First-principles data

At the r2SCAN meta-GGA level, rutile niobium dioxide shows a magnetic moment per atom of 0.00 μB per atom.
At the r2SCAN+U+rVV10 level, CsK2FeCl5 (space group I4/mcm) shows a magnetic moment per atom of 0.00 μB per atom.
At the PBEsol+SOC level, Ca3CoO6 (space group Fm-3m) shows a magnetic moment per atom of 0.30 μB per atom.
According to r2SCAN meta-GGA, LiCrHfSe4 (space group P2/m) has a magnetic moment per atom of 0.00 μB per atom.
At the r2SCAN meta-GGA level, RbCu2PSe4 (space group P3_121) shows a magnetic moment per atom of 0.00 μB per atom.
According to r2SCAN meta-GGA, rutile SnO2 (space group P42/mnm) has a magnetic moment per atom of 0.00 μB per atom.
At the r2SCAN meta-GGA level, lead(II) oxide (PbO) (space group Aem2) shows a magnetic moment per atom of 0.00 μB per atom.
According to r2SCAN meta-GGA, V8Al (space group I4/mmm) has a magnetic moment per atom of 0.00 μB per atom.
At the r2SCAN meta-GGA level, LiSc3Ru2 (space group P4/mmm) shows a magnetic moment per atom of 0.00 μB per atom.
At the r2SCAN+rVV10 level, francisite (BiCu3O2(SeO3)2Cl) shows a magnetic moment per atom of 0.20 μB per atom.
At the r2SCAN+U level, ZnNiFe4O8 (space group R3m) shows a magnetic moment per atom of 1.29 μB per atom. Measurements on Zn0.5Ni0.5Fe2O4 (alloy, spinel, Fd-3m) find a saturation moment per atom of 0.714 μB (low temperature).
At the r2SCAN+U level, ZnInMoO4 (space group Imma) shows a magnetic moment per atom of 0.00 μB per atom.